Ga1 Si3 [Pmma, #51] | r2SCAN | mass density: 3.27 g cm⁻³ | decomposition energy (negative if stable): 107 meV/atom | cohesive energy (E_coh): 4.10 eV/atom | DOS(EF): 0.10 per eV per atom